## CaHg2 (P6/mmm)
r2SCAN results
unit cell volume (3 atoms): 76.65 Å³
volume per atom: 25.55 Å³

## CaCd2Zn2Te5 (R3m)
PET-OMAD-S (machine-learned potential) results
unit cell volume (hexagonal axes, Z = 3): 994.3 Å³

## Cu2HgPbTe4 (I-42m)
r2SCAN results
unit-cell volume (Z = 2): 498.5 Å³

## ScSbSeTe2 (Cm)
PBE+D3(BJ) results
unit-cell volume (20 atoms): 532.0 Å³

## Ti2V6C4AsP3 (Cm)
SevenNet-0 (machine-learned potential) results
volume of the conventional unit cell (32 atoms): 376.4 Å³

## Fe2Cr2O5F3 (Amm2)
r2SCAN+U results
cell volume (Z = 2): 250.6 Å³

## LiBeBN2 (I-4m2)
r2SCAN results
unit cell volume (Z = 2): 94.20 Å³
volume per atom: 9.420 Å³

## CsScS2 (R-3m)
HSE06 results
volume of the conventional unit cell (hexagonal axes, Z = 3): 310.6 Å³
volume per atom: 25.88 Å³

## AgNi3AuSn (R3m)
HSE06 results
cell volume V (hexagonal axes): 270.3 Å³
number of formula units Z: 3

## Hf5ZrGa2O2 (Amm2)
r2SCAN results
unit cell volume (20 atoms): 326.8 Å³

## AgAlSO5 (C2/c)
r2SCAN results
cell volume V (Z = 4): 355.6 Å³

## Co3MnSe4 (P-43m)
r2SCAN results
volume of the conventional unit cell: 171.5 Å³
number of atoms in the cell: 8
volume per atom: 21.44 Å³

## Pb2RuFeO6 (Fm-3m)
PBE results
remark: not the ground state
volume of the unit cell: 505.4 Å³
number of formula units Z: 4
volume per atom: 12.64 Å³

## Rb2AcYTe2S2 (P2/m)
r2SCAN+SOC results
unit cell volume (8 atoms): 288.9 Å³
volume per atom: 36.11 Å³

## NbPd3Zn2 (P4/mmm)
BEEF-vdW results
cell volume (Z = 1): 92.26 Å³

## LuBiV2O8 (I-4m2)
PBEsol results
volume of the unit cell (24 atoms): 323.2 Å³
volume per atom: 13.46 Å³

## NaBiPb2O6 (C2/m)
r2SCAN results
cell volume: 332.5 Å³
number of formula units Z: 2

## AuTaS3 (Cmcm)
MACE-MPA-0 (machine-learned potential) results
unit cell volume: 379.2 Å³
number of formula units Z: 4
volume per atom: 18.96 Å³

## NaBi5S8 (C2/m)
r2SCAN+rVV10 results
unit cell volume (Z = 2): 714.3 Å³
volume per atom: 25.51 Å³

## TiTa (Cmmm)
SevenNet-l3i5 (machine-learned potential) results
unit cell volume: 70.57 Å³
number of atoms in the cell: 4

## KScZr2O6 (Amm2)
r2SCAN results
unit-cell volume (20 atoms): 282.5 Å³

## SmAgS2 (P-3m1)
vdW-DF-cx results
unit-cell volume (Z = 1): 86.40 Å³

## calcium pyroantimonate (Imma)
SOGGA11 results
volume of the conventional unit cell (44 atoms): 588.5 Å³

## BaAgBiTe3 (P21/m)
PET-MAD-S 1.6 (machine-learned potential) results
unit-cell volume (12 atoms): 419.1 Å³

## CaB2C2 (Pnnm)
PBEsol results
unit cell volume (10 atoms): 108.1 Å³
volume per atom: 10.81 Å³

## BaCu2S2 (I4/mmm)
r2SCAN results
cell volume (Z = 2): 191.0 Å³

## ZnTa2O5 (P-1)
r2SCAN results
unit cell volume (32 atoms): 391.7 Å³

## Sr2PdIn3 (Cm)
r2SCAN results
volume of the unit cell: 332.5 Å³
number of atoms in the cell: 12

## Li2HfTiIr2GeSi (P-4m2)
r2SCAN results
unit-cell volume: 113.0 Å³
number of formula units Z: 1

## TiNi2Al5 (I4/mmm)
MEAM (force field) results
remark: doubtful: it relaxed to a cell whose proportions differ from the given one's by over 8%
conventional cell volume: 227.1 Å³
number of formula units Z: 2

## NaBiHfTiO6 (F-43m)
r2SCAN results
conventional cell volume: 499.2 Å³
number of formula units Z: 4

## Co3Ag2Ni3 (P3m1)
PBEsol results
unit cell volume: 96.59 Å³
number of atoms in the cell: 8